Ca<sub>3</sub>Sr<sub>3</sub>GeO<sub>8</sub> (space group C2/m) (+1.5% equibiaxial strain in (001)) was studied in PET-OMat-S+D3(BJ) (machine-learned potential), where its strain-induced change in total energy equals 4.546 meV per atom and its mean in-plane stress (negative in compression) equals 3.046 GPa.
Cu<sub>3</sub>YCa<sub>2</sub> (space group P4/mmm) (with the lattice vectors of Ca<sub>2</sub>YZn<sub>3</sub>) was studied in HISS, where its theoretical band gap equals 0.0 eV.
TiMg<sub>2</sub>O<sub>3</sub> (space group P-1) was studied in r2SCAN, where its ΔE<sub>f</sub> equals -2.9 eV atom⁻¹.
HgGe<sub>4</sub>Br<sub>8</sub> (space group C2/m) was studied in r2SCAN+rVV10, where its minimum germanium–bromine bond distance d<sub>min</sub> equals 2.58 Å and its minimum mercury–bromine bond distance d<sub>min</sub> equals 3.73 Å.
Within r2SCAN, Cu<sub>4</sub>PdLa (space group F-43m) is found to have a number of electrons in occupied 3d states per Cu atom of 9.7 and a Cu 3d-band center vs. E<sub>F</sub> (occupied states) of -3.15 eV.
SnNi<sub>4</sub>Sb<sub>12</sub> (space group Im-3) was studied in r2SCAN, where its shear elastic modulus equals 32.5 GPa, its E equals 85.8 GPa, its Poisson ratio equals 0.32, its mass density equals 7.62 g/cm3, its bulk modulus B equals 80.0 GPa and its universal anisotropy index A^U equals 0.45.
Within r2SCAN, Sc3SnN (space group Cmmm) is found to have a B<sub>0</sub> of 106 GPa.
C<sub>12</sub>H<sub>16</sub>Cs<sub>2</sub>N<sub>12</sub>O<sub>16</sub>Zn (space group C2/m) was studied in r2SCAN+rVV10, where its energy above the convex hull equals 4 meV per atom, its cohesive energy equals 4.89 eV atom⁻¹ and its mass density equals 2.48 g/cm3.
Within r2SCAN+rVV10, Cs<sub>5</sub>AtCl<sub>4</sub> (space group I4/m) is found to have a m*<sub>h</sub>,∥c of 0.37 mₑ.
Within r2SCAN+rVV10 with HSE06 band edges, the point defect Y<sub>Ba</sub> in CuYBaTe<sub>3</sub> (space group Cmcm) is found to have a (+/0) defect level above the top of the valence band of 1.13 eV and a donor ionization energy (+/0) of 0.03 eV.
Within r2SCAN, Cu<sub>4</sub>IrY<sub>5</sub> (space group P4/mmm) is found to have an ε<sub>2</sub>^inter(3 eV) of 7.3 and an ε<sub>2</sub>^inter(5 eV) of 9.5.
Li2LaIO6 (space group R-3) was studied in HSE06, where its theoretical minimum direct band gap equals 5.06 eV, its bandgap calculated with spin–orbit coupling (SOC) equals 4.91 eV and its theoretical min. direct gap (incl. SOC) equals 5.07 eV.
HfNiIr (space group P63/mmc) was studied in r2SCAN, where its 11 component of the elastic stiffness tensor in Voigt notation equals 353 GPa, its 12 component of the elastic stiffness tensor in Voigt notation equals 224 GPa, its 13 component of the elastic stiffness tensor in Voigt notation equals 127 GPa, its 33 component of the elastic stiffness tensor in Voigt notation equals 443 GPa and its 44 component of the elastic stiffness tensor in Voigt notation equals 69.9 GPa.
Within r2SCAN shifted to the HSE06 gap, BaP<sub>3</sub> (space group C2/m) is found to have a theoretical optical absorption onset relative to E<sub>g</sub> of 0.67 eV, a direct optical absorption onset E<sub>onset</sub> at 10 μm⁻¹ of 2.33 eV, a coefficient of direct absorption for 589 nm light of 5.0 per μm and an ideal solar cell efficiency η (thickness L = 0.5 μm, direct absorption) of 18.7 %.
P31c Si3N4(10-10) on Fd-3m Si(100), fit 2 was studied in r2SCAN+rVV10 with HSE06 band edges, where its valence-band offset (Si<sub>3</sub>N<sub>4</sub> minus Si) equals -2.69 eV and its conduction-band offset (Si<sub>3</sub>N<sub>4</sub> minus Si) equals 2.34 eV. In the lab, the interface of Si with Si3N4 (amorphous) shows a valence band offset of 1.5 eV (Si's edge is the higher, film, approximate value) and a conduction band offset of 2.2 eV (in size, film, both layers hydrogenated amorphous, approximate, XPS and BIS).
RhRu<sub>2</sub>YC (space group P4/mmm) was studied in r2SCAN, where its number of electrons in occupied 2p states per C atom equals 3.2 and its C 2p-band center vs. E<sub>F</sub> (occupied states) equals -5.55 eV.